DFT results

NiCuSb (F-43m) | r2SCAN | Ni–Cu nearest-neighbor distance 2.50 Å | Ni–Sb nearest-neighbor distance 2.50 Å
Ti₄MoBi₂ (I4/mcm) | r2SCAN | modulus of the molybdenum nuclear quadrupole coupling e²Qq/h 4.06 MHz | highest Mo NQR frequency 1.22 MHz | EFG tensor eigenvalue Vzz for Bi -16.6 ×10²¹ V/m² | asymmetry parameter of the electric field gradient at Bi 0.85 | modulus of the bismuth nuclear quadrupole coupling e²Qq/h 169 MHz | highest Bi NQR frequency 26.5 MHz
MnSnO₄ (Cmmm) | r²SCAN+U | maximum phonon frequency 805 1/cm | arithmetic mean of the phonon frequencies 407 1/cm | first-moment Debye temperature 781 K | largest phonon band gap 0 1/cm | zero-point energy 75.7 meV/atom | specific heat at constant volume at 298 K 0.452 J g⁻¹ K⁻¹
portlandite (Ca(OH)₂) | SCAN | E_form -2.04 eV atom⁻¹ [lab value: formation enthalpy = -986.59 kJ/mol (298 K)]
ZrTaMoIr (F4̄3m) | r2SCAN | volume-specific absorption cross-section σ_abs/V of a small sphere in H₂O (400–700 nm) 7.3 μm²/μm³ | volume-specific absorption cross-section σ_abs/V of a small sphere in H₂O (700–1350 nm) 3.2 μm²/μm³
FeMoN₂ (P6₃/mmc) | r2SCAN | distance to the convex hull 0.0 meV/atom | atomization energy per atom 5.37 eV atom⁻¹ | ρ_calc 7.69 g cm⁻³
Mn3AsO8 (P63mc) | r²SCAN+U | density of states at the Fermi level 0.22 per eV per atom
MnIr(110) contact to BiGaO₃(001) | r²SCAN+rVV10 with HSE06 band edges (remark: this method failed a lab check: a barrier's change between two metals on one substrate) | n-type Schottky barrier height 1.04 eV | p-type Schottky barrier height 1.90 eV